[linear response in PBEsol] RhCu2 (space group P-3m1): electron-phonon coupling constant λ = 0.26
[r2SCAN] SnMoTeO8 (space group P3m1) (remark: doubtful): hole eff. mass (directional harmonic avg.) = 3.295 m_0